Computed values

| Crystal | Space group | Method | Result |
|---|---|---|---|
| Sr$_5$In$_3$ | I4/mcm, No. 140 | DFT (r2SCAN) | nearest-neighbour spacing d(In–In) 2.82 Å; Sr–In nearest-neighbor distance 3.53 Å |
| CaMg2SbN | P4/mmm | DFT (r2SCAN) | Mg–N nearest-neighbor distance 2.20 Å; Ca–N nearest-neighbor distance 2.41 Å; Ca–Sb nearest-neighbor distance 3.10 Å |
| Ho$_3$InS$_6$ | Pnnm, No. 58 | DFT (r2SCAN) | In–S nearest-neighbor distance 2.45 Å; Ho–S nearest-neighbor distance 2.71 Å |
| C$_5$H$_6$CdCl$_3$N$_3$O$_2$ | C2/c, No. 15 | r2SCAN+rVV10 | Cd–Cl nearest-neighbor distance 2.50 Å |
| C$_{10}$H$_{15}$ClN$_4$O$_4$ | P2$_1$, No. 4 | r2SCAN+rVV10 | H–O nearest-neighbor distance 0.99 Å; C–H nearest-neighbor distance 1.08 Å; O–N nearest-neighbor distance 1.24 Å; C–N nearest-neighbor distance 1.33 Å; C–O nearest-neighbor distance 1.41 Å; C–Cl nearest-neighbor distance 1.81 Å |
| Sc3Rh2In | P4/mmm | DFT (r2SCAN) | Sc–Rh nearest-neighbor distance 2.76 Å; nearest-neighbour spacing d(In–In) 3.17 Å |
| Mg6MnRh5 | Cmmm | DFT (r2SCAN) | Mg–Rh nearest-neighbor distance 2.62 Å; Mg–Mn nearest-neighbor distance 2.76 Å |
| Na$_4$CaH$_6$ | Cmcm, No. 63 | DFT (r2SCAN) | Na–H nearest-neighbor distance 2.22 Å; Ca–H nearest-neighbor distance 2.24 Å |
| TaVMoO$_6$ | P$\bar{3}$1c, No. 163 | r2SCAN+U | Ta–O nearest-neighbor distance 1.99 Å; V–O nearest-neighbor distance 2.01 Å; Mo–O nearest-neighbor distance 2.06 Å |
| Ca$_3$NiAu | C2/m, No. 12 | DFT (r2SCAN) | nearest-neighbour spacing d(Ni–Ni) 2.34 Å; Ca–Ni nearest-neighbor distance 2.72 Å; Ca–Au nearest-neighbor distance 3.03 Å |